SrPdGa (#187) was studied in r²SCAN, where its spectral width of the hyperbolic regime equals 0.04 eV and its average interband ε₂ between 800 and 2500 nm equals 17.

Within r²SCAN, SrMg₂Pd₂ (#139) is found to have a spectral width of the hyperbolic regime of 0.00 eV and an average interband ε₂ between 800 and 2500 nm of 28.

Within r²SCAN, Ca₂Pt₅Si₃ (#72) is found to have a spectral width of the hyperbolic regime of 0.00 eV and an average interband ε₂ between 800 and 2500 nm of 43.

Mg5Sn4Bi (P4/mmm) was studied in r²SCAN, where its spectral width of the hyperbolic regime equals 0.00 eV and its average interband ε₂ between 800 and 2500 nm equals 16.

Within r²SCAN, NiPd3Sb2 (Ibam) is found to have a spectral width of the hyperbolic regime of 0.00 eV and an average interband ε₂ between 800 and 2500 nm of 32.

PtCuAu₂ (#123) was studied in r²SCAN, where its spectral width of the hyperbolic regime equals 0.00 eV and its average interband ε₂ between 800 and 2500 nm equals 21.

BaPtIn4 (Cmcm) was studied in r²SCAN, where its spectral width of the hyperbolic regime equals 0.00 eV and its average interband ε₂ between 800 and 2500 nm equals 47.

MgPdZn (#74) was studied in r²SCAN, where its spectral width of the hyperbolic regime equals 0.00 eV and its average interband ε₂ between 800 and 2500 nm equals 35.

Zr₃Rh₂Au (#123) was studied in r²SCAN, where its spectral width of the hyperbolic regime equals 0.00 eV and its average interband ε₂ between 800 and 2500 nm equals 47.

Within r²SCAN, La₃Mg₃Pd₂Pt (#189) is found to have a spectral width of the hyperbolic regime of 0.00 eV and an average interband ε₂ between 800 and 2500 nm of 39.

Within r²SCAN+rVV10, Rb₂Te₂Se₃ (#12) is found to have a spectral width of the hyperbolic regime of 0.89 eV and an average interband ε₂ between 800 and 2500 nm of 11.

Within r²SCAN, LaCo₃Ge₂ (#194) is found to have a spectral width of the hyperbolic regime of 0.00 eV and an average interband ε₂ between 800 and 2500 nm of 39.

La₂RhAgZn (#11) was studied in r²SCAN, where its spectral width of the hyperbolic regime equals 0.00 eV and its average interband ε₂ between 800 and 2500 nm equals 45.

Within r²SCAN, Mg₅In₄Al (#123) is found to have a spectral width of the hyperbolic regime of 0.00 eV and an average interband ε₂ between 800 and 2500 nm of 36.

LaNi₂Sn₂ (#129) was studied in r²SCAN, where its spectral width of the hyperbolic regime equals 0.00 eV and its average interband ε₂ between 800 and 2500 nm equals 25.

Y₃Mg₃Ir₂Ga (#189) was studied in r²SCAN, where its spectral width of the hyperbolic regime equals 0.00 eV and its average interband ε₂ between 800 and 2500 nm equals 38.

Within r²SCAN, Sc₃Se₂S₂ (#12) is found to have a spectral width of the hyperbolic regime of 0.00 eV and an average interband ε₂ between 800 and 2500 nm of 3.4.

Hf₄AuZn₃ (#25) was studied in r²SCAN, where its spectral width of the hyperbolic regime equals 0.00 eV and its average interband ε₂ between 800 and 2500 nm equals 34.

Nb₆WMo (#38) was studied in r²SCAN, where its spectral width of the hyperbolic regime equals 0.00 eV and its average interband ε₂ between 800 and 2500 nm equals 24.

Within r²SCAN, ZrCu₄Zn₈ (#139) is found to have a spectral width of the hyperbolic regime of 0.00 eV and an average interband ε₂ between 800 and 2500 nm of 57.

Sr2Au3InGa4 (P-4m2) was studied in r²SCAN, where its spectral width of the hyperbolic regime equals 0.00 eV and its average interband ε₂ between 800 and 2500 nm equals 31.

Within r²SCAN, Sr₄IrAu (#123) is found to have a spectral width of the hyperbolic regime of 0.00 eV and an average interband ε₂ between 800 and 2500 nm of 27.

Sr5Mg4In (P4/mmm) was studied in r²SCAN, where its spectral width of the hyperbolic regime equals 0.00 eV and its average interband ε₂ between 800 and 2500 nm equals 18.

Pd₂CuGa₈ (#12) was studied in r²SCAN, where its spectral width of the hyperbolic regime equals 0.00 eV and its average interband ε₂ between 800 and 2500 nm equals 55.

CaAg₁₁Al (#12) was studied in r²SCAN, where its spectral width of the hyperbolic regime equals 0.00 eV and its average interband ε₂ between 800 and 2500 nm equals 47.

LaMgPt₂Zn₂ (#164) was studied in r²SCAN, where its spectral width of the hyperbolic regime equals 0.00 eV and its average interband ε₂ between 800 and 2500 nm equals 35.

Y5Ag4In (P4/mmm) was studied in r²SCAN, where its spectral width of the hyperbolic regime equals 0.00 eV and its average interband ε₂ between 800 and 2500 nm equals 27.

Within r²SCAN, Mg3Rh4Si (I4/mmm) is found to have a spectral width of the hyperbolic regime of 0.00 eV and an average interband ε₂ between 800 and 2500 nm of 19.

Within r²SCAN, CrNiRhIr (#25) is found to have a spectral width of the hyperbolic regime of 0.00 eV and an average interband ε₂ between 800 and 2500 nm of 58.

Within r²SCAN, RhAu3Zn7 (Cmcm) is found to have a spectral width of the hyperbolic regime of 0.00 eV and an average interband ε₂ between 800 and 2500 nm of 53.

Within r²SCAN, ErPd₂Si₂ (#139) is found to have a spectral width of the hyperbolic regime of 0.00 eV and an average interband ε₂ between 800 and 2500 nm of 27.

Nb2PdIn (Pmma) was studied in r²SCAN, where its spectral width of the hyperbolic regime equals 0.00 eV and its average interband ε₂ between 800 and 2500 nm equals 48.